We ran r2SCAN+SOC on n-type carriers in SrZrN2 in R-3m, rhombohedral (remark: The undoped crystal's own electrons and holes change the coefficient by 10 μV/K or more up to 10¹⁸ per cm³ at 600 K and up to 10¹⁹ at 900 K, and the second set's often at heavier doping and lower temperature too. Those values hang on the gap, and on giving electrons and holes the same relaxation time. r2SCAN usually makes a gap too narrow. HSE06 gives these bands a gap of 1.15 eV) and found that its highest power factor over relaxation time (300 K) is 9.7 ×10¹⁰ W/(m K² s), its highest power factor over relaxation time (600 K) is 26 ×10¹⁰ W/(m K² s) and its highest power factor over relaxation time (900 K) is 47 ×10¹⁰ W/(m K² s).